Simulation summary

HfCo4Rh in F-43m
functional: r2SCAN meta-GGA
unscreened Drude plasma energy: 3.34 eV
lowest plasmon excitation energy: 9.58 eV
−ε′/ε″ (633 nm): 0.32
opaque-surface solar absorptance α_sol: 35 %
daylight transmission at 10 nm thickness: 22 %
absorptive part ε_2 of the interband dielectric function averaged from 800 to 2500 nm: 64